First-principles data

La2TiBiO6 (No. 146) / DFT (PBEsol) / conventional cell volume (hexagonal axes, 30 atoms): 470.7 Å³
Cd2STe (No. 160) / Stillinger-Weber (force field) / conventional cell volume (hexagonal axes): 349.5 Å³ / number of formula units Z: 3
cubic perovskite AgNiF3 (Pm-3m) / hybrid DFT (HSE06) / conventional cell volume: 63.05 Å³ / number of atoms in the cell: 5
KNbO3 (P4mm) / WC / conventional cell volume: 64.18 Å³ / number of atoms in the cell: 5 / volume per atom: 12.84 Å³
LaIr2As2 (No. 129) / rev-vdW-DF2 / conventional cell volume: 187.1 Å³ / number of formula units Z: 2
β-Mg2P2O7 (C2/m) / DFT (PBEsol) / conventional cell volume (Z = 2): 234.8 Å³
VZnC (No. 12) / DFT (r2SCAN) / conventional cell volume: 1711 Å³ / number of atoms in the cell: 156
Pd3Al (No. 127) / SevenNet-l3i5 (machine-learned potential) / conventional cell volume: 120.8 Å³ / number of formula units Z: 2
Na2CdUS4 (No. 10) / DFT (r2SCAN) / conventional cell volume (8 atoms): 179.0 Å³
SnPt3S8 (No. 10) / rVV10 / conventional cell volume (12 atoms): 244.2 Å³
Ag2ZnSnS3Te (No. 8) / MACE-MPA-0+D3(BJ) (machine-learned potential) / conventional cell volume (16 atoms): 388.5 Å³
Ta2NS2 (No. 166) / r2SCAN+rVV10 / conventional cell volume (hexagonal axes, Z = 3): 232.1 Å³